| Compound | Space group | Case | Method | Remark | Result |
|---|---|---|---|---|---|
| In2GeS4 | Pnma, No. 62 | Mg-for-In substitution, 4c site (0.12, 0.25, 0.64) | r2SCAN with HSE06 band edges | further charges may be stable | transition level above valence band (+1/-1) 0.10 eV; transition level below conduction band (+1/-1) 1.19 eV |
| barium nickel chromium sulfide (BaNiCrS3) | Cmcm, No. 63 | - | r²SCAN | - | states at the Fermi level 0.38 per eV per atom |
| barium strontium protactinium oxide (Ba3SrPa2O9) | C2, No. 5 | - | r2SCAN shifted to the HSE06 gap+SOC | - | refractive index at 589 nm (at 25° from c) 1.94; refractive index at 589 nm (at 25° from a) 1.95; refractive index at 589 nm (along b) 1.96 |
| Np-Cd compound NpCd11 | Pm-3m, No. 221 | 237Np Mössbauer spectrum | r²SCAN | - | isomer shift against NpAl2 (Np) 30 mm/s |